Crystal, Symmetry, Theory, Result
Ca₂MgAl₂, Immm, DFT-r2SCAN, average QTAIM charge of Ca 1.31 e; average QTAIM charge of Mg 1.17 e; average QTAIM charge of Al -1.90 e
Sr₂Ag₅Sn₃, Ibam, DFT-r2SCAN, average QTAIM charge of Sr 1.43 e; average QTAIM charge of Ag -0.45 e; average QTAIM charge of Sn -0.20 e